Q: What does DFT (r2SCAN) give for RuPt$_{4}$ (space group R$\bar{3}$m)?
A: The enthalpy of formation is 0.00 eV/atom.